Pt$_4$Cu$_3$Sn [I4/mmm, tetragonal] was studied in hybrid DFT (HSE06), where its DOS within ~0.2 eV of E$_F$ equals 0.266 states/eV per atom.
Pd$_4$Ag$_5$ [Immm, orthorhombic] (biaxial ε$_∥$ = +1.5%, (100) plane) was studied in DFT (PBEsol), where its DOS within ~0.2 eV of E$_F$ equals 0.485 states/eV per atom, its strain energy equals 5.367 meV/atom and its avg. in-plane stress (+ = tension) equals 3.501 GPa.
Within DFT (PBEsol), Y4BiS3 [I4/mmm] is found to have a DOS within ~0.2 eV of E$_F$ of 0.426 states/eV per atom, a G$_{Hill}$ of 41.57 GPa, a polycrystalline Young's modulus (Hill) of 107.2 GPa, an elastic stiffness coefficient c$_{11}$ of 207.0 GPa, an elastic stiffness coefficient c$_{12}$ of 21.04 GPa and an elastic stiffness coefficient c$_{13}$ of 22.06 GPa.
Mn3CdO4 [Pmmm] was studied in PBEsol+SOC (remark: not the ground state), where its DOS within ~0.2 eV of E$_F$ equals 0.244 states/eV per atom, its highest spin magnetic moment among all atomic sites equals 4.463 μ_B and its largest magnitude of the atomic orbital moment μ$_L$ equals 0.001 μ_B.
Within DFT (r2SCAN), TiRh2Ga [I4/mmm] is found to have a DOS within ~0.2 eV of E$_F$ of 0.289 states/eV per atom, a mean Fermi velocity ⟨v$_F$⟩ of 6.033 10⁵ m/s, a bare c-axis plasma frequency ω$_p$,c of 7.564 eV, a ρ$_{0λ}$ averaged over transport directions of 15.42 10⁻¹⁶ Ω m² and a (ρλ)_c of 5.534 10⁻¹⁶ Ω m².
VPd2Au [P4/mmm] (+0.75% uniaxial strain along [100]) was studied in hybrid DFT (HSE06), where its DOS within ~0.2 eV of E$_F$ equals 0.689 states/eV per atom, its mean Fermi velocity ⟨v$_F$⟩ equals 4.635 10⁵ m/s, its strain energy equals 0.036 meV/atom and its longitudinal stress in uniaxial tension (+) or compression (−) equals 0.761 GPa.
NiZnAl$_4$(110) [I4$_1$/amd, tetragonal] (slab thickness = 4.1 Å) was studied in DFT (LDA), where its DOS within ~0.2 eV of E$_F$ equals 0.548 states/eV per atom.
Within DFT (r2SCAN), FePtO$_3$ [Cmmm, orthorhombic] is found to have a DOS within ~0.2 eV of E$_F$ of 0.328 states/eV per atom, a spin polarization near the Fermi level of -49.22 % and a highest spin magnetic moment among all atomic sites of 3.752 μ_B.